Calculated properties

When Nb15SnC8 (Cm) is calculated with r2SCAN, the cell volume V (Z = 2) is 683.5 Å³ and the volume per atom is 14.24 Å³.
We ran MACE-MPA-0 (machine-learned potential) on WCrO6 (Pmma) and found that its cell volume V is 244.7 Å³ and its number of atoms in the cell is 16.
When AgScHfSe2S2 (P4122) is calculated with HSE06, the cell volume is 661.1 Å³ and the number of atoms in the cell is 28.
When tetragonal FeRh5Ga4 (P4/mmm) is calculated with r2SCAN, the volume of the unit cell is 134.8 Å³, the number of atoms in the cell is 10 and the volume per atom is 13.48 Å³.
When rhombohedral RaPbSe2 (R-3m) is calculated with r2SCAN, the cell volume (hexagonal axes) is 414.9 Å³ and the number of atoms in the cell is 12.
We ran PBE on Hg2TeSe (P-4m2) and found that its unit-cell volume is 135.4 Å³ and its number of formula units Z is 1.
When rhombohedral Cd2Be3S3Se2 (R3m) is calculated with PET-MAD-S 1.6 (machine-learned potential), the unit cell volume (hexagonal axes) is 585.4 Å³ and the number of atoms in the cell is 30.
When Zr5Al3 (P63/mcm) is calculated with r2SCAN, the conventional cell volume is 333.6 Å³, the number of formula units Z is 2 and the volume per atom is 20.85 Å³.
We ran PET-OMAD-S (machine-learned potential) on orthorhombic Al3P2As (Imm2) and found that its volume of the unit cell is 254.7 Å³ and its number of formula units Z is 2.
We ran PBEsol on hexagonal sodium aluminate (P63/mmc) and found that its cell volume (8 atoms) is 89.63 Å³.
We ran HSE06 on orthorhombic Nb6AgHg3 (Amm2) and found that its unit cell volume (20 atoms) is 373.9 Å³ and its volume per atom is 18.70 Å³.
When tetragonal SrHg2Mg2 (I4/mmm) is calculated with MACE-MPA-0 (machine-learned potential), the unit cell volume is 269.9 Å³ and the number of formula units Z is 2.
When cubic SiIn (F-43m) is calculated with PBE, the conventional cell volume is 227.3 Å³ and the number of atoms in the cell is 8.
We ran PBE on rhombohedral RhCu5Al2 (R-3m) and found that its unit-cell volume (hexagonal axes, Z = 3) is 310.0 Å³.
We ran PET-MAD-S 1.6 (machine-learned potential) on Al3In (I4/mmm) and found that its unit-cell volume is 146.0 Å³ and its number of formula units Z is 2.
When rhombohedral CoNiSi4 (R-3m) is calculated with GFN1-xTB (tight binding), the volume of the unit cell (hexagonal axes, Z = 3) is 255.3 Å³.